Calculated properties

orthorhombic HgZnS2 (space group #33) by r2SCAN meta-GGA -> highest longitudinal piezoelectric constant e 0.45 C/m2, maximum longitudinal piezoelectric coefficient d33* 6.7 pC/N, maximum shear piezoelectric charge constant 12.7 pC/N, absolute value of the hydrostatic piezoelectric charge coefficient 1.3 pC/N, max. longitudinal piezo voltage constant g 51.7 mV m/N, max. thickness-mode k² 1.3 %
monoclinic Fe3B7O14 (space group #9) by r²SCAN+U and HSE06 -> highest longitudinal piezoelectric constant e 0.34 C/m2, maximum longitudinal piezoelectric coefficient d33* 1.4 pC/N, maximum shear piezoelectric charge constant 1.5 pC/N, absolute value of the hydrostatic piezoelectric charge coefficient 1.9 pC/N, max. longitudinal piezo voltage constant g 25.6 mV m/N, max. thickness-mode k² 0.9 %
monoclinic KNdGeS4 (space group #4) by r²SCAN+rVV10 and r²SCAN -> highest longitudinal piezoelectric constant e 0.49 C/m2, maximum longitudinal piezoelectric coefficient d33* 8.5 pC/N, maximum shear piezoelectric charge constant 11.7 pC/N, absolute value of the hydrostatic piezoelectric charge coefficient 4.8 pC/N, max. longitudinal piezo voltage constant g 82.5 mV m/N, max. thickness-mode k² 3.8 %
Ca2NiMnO6 (space group P312) by r²SCAN+U and HSE06 -> highest longitudinal piezoelectric constant e 0.01 C/m2, maximum longitudinal piezoelectric coefficient d33* 0.1 pC/N, maximum shear piezoelectric charge constant 3.8 pC/N, absolute value of the hydrostatic piezoelectric charge coefficient 0.0 pC/N, max. longitudinal piezo voltage constant g 1.8 mV m/N, max. thickness-mode k² 0.0 %
rhombohedral MnSc2TiO6 (space group #146) by r²SCAN+U and HSE06 -> highest longitudinal piezoelectric constant e 1.27 C/m2, maximum longitudinal piezoelectric coefficient d33* 6.0 pC/N, maximum shear piezoelectric charge constant 10.4 pC/N, absolute value of the hydrostatic piezoelectric charge coefficient 5.6 pC/N, max. longitudinal piezo voltage constant g 31.0 mV m/N, max. thickness-mode k² 3.2 %